Calculated properties

orthorhombic KGdHgSe3 (Cmcm)
functional: r²SCAN+rVV10
largest local spin moment inside an integration sphere: 6.98 Bohr magnetons
E(best non-AM order) − E(best AM order): -1.0 meV per magnetic atom

orthorhombic GdCoB4 (Pbam)
functional: DFT (r2SCAN)
largest local spin moment inside an integration sphere: 6.92 Bohr magnetons
E(best non-AM order) − E(best AM order): -21 meV per magnetic atom

monoclinic CuPtSbO6 (C2/c)
functional: r²SCAN+U
largest local spin moment inside an integration sphere: 0.73 Bohr magnetons
E(best non-AM order) − E(best AM order): -28 meV per magnetic atom

tetragonal Zr4CoIr (I422)
functional: DFT (r2SCAN)
largest local spin moment inside an integration sphere: 0.93 Bohr magnetons

orthorhombic CeRhSb (Pnma)
functional: DFT (r2SCAN)
largest local spin moment inside an integration sphere: 0.85 Bohr magnetons
E(best non-AM order) − E(best AM order): -6.5 meV per magnetic atom

Gd2Ti2O5S2 (I4/mmm)
functional: DFT (r2SCAN)
largest local spin moment inside an integration sphere: 6.91 Bohr magnetons

monoclinic Ba6ZnRu2O12 (C2/m)
functional: DFT (r2SCAN)
largest local spin moment inside an integration sphere: 1.44 Bohr magnetons

trigonal MnPtI6 (P-31m)
functional: r²SCAN+U+rVV10
largest local spin moment inside an integration sphere: 4.57 Bohr magnetons

orthorhombic copper niobate (Pbcn)
functional: DFT (r2SCAN)
largest local spin moment inside an integration sphere: 0.69 Bohr magnetons
E(best non-AM order) − E(best AM order): -4.7 meV per magnetic atom

orthorhombic SrMnB2O5 (Pbca)
functional: r²SCAN+U
largest local spin moment inside an integration sphere: 4.26 Bohr magnetons
average spin splitting within 1 eV below the valence band maximum: 0.007 eV
avg. spin splitting (CBM to CBM + 1 eV): 0.007 eV
E(best non-AM order) − E(best AM order): 0.2 meV per magnetic atom

orthorhombic La2Mg4CoCu (Amm2)
functional: DFT (r2SCAN)
largest local spin moment inside an integration sphere: 0.60 Bohr magnetons

monoclinic BiMnIn2S6 (P2_1/m)
functional: r²SCAN+rVV10
largest local spin moment inside an integration sphere: 3.45 Bohr magnetons